Computed values

Compound  Symmetry  Method  ΔH_f [eV atom⁻¹]
Hf2MoO6  #2  DFT-HSE06  -2.96